{"compound": "Ce2CoRaS5", "space_group": "I4/mcm", "method": "DFT-r2SCAN", "magnitude of the Ce spin magnetic moment with spin-orbit coupling [μB]": 0.95, "magnitude of the Co spin magnetic moment with spin-orbit coupling [μB]": 2.25}
{"compound": "K4PaTe8Y3", "space_group": "R-3m", "method": "r2SCAN+rVV10", "magnitude of the Pa spin magnetic moment with spin-orbit coupling [μB]": 1.30}
{"compound": "Br8Co2RbSb", "space_group": "R-3", "method": "r2SCAN+U+rVV10", "magnitude of the Co spin magnetic moment with spin-orbit coupling [μB]": 2.56}
{"compound": "F8Li2PuU", "space_group": "I-4", "method": "r2SCAN+U", "magnitude of the U spin magnetic moment with spin-orbit coupling [μB]": 2.39, "magnitude of the Pu spin magnetic moment with spin-orbit coupling [μB]": 4.32}
{"compound": "Ba2NbO6W", "space_group": "Fm-3m", "method": "r2SCAN+U", "magnitude of the W spin magnetic moment with spin-orbit coupling [μB]": 1.31}
{"compound": "NiPt14Rh", "space_group": "Amm2", "method": "DFT-r2SCAN", "magnitude of the Ni spin magnetic moment with spin-orbit coupling [μB]": 1.16, "magnitude of the Rh spin magnetic moment with spin-orbit coupling [μB]": 0.79, "magnitude of the Pt spin magnetic moment with spin-orbit coupling [μB]": 0.20, "total spin mag. moment incl. SO coupling [μB per formula unit]": 4.52}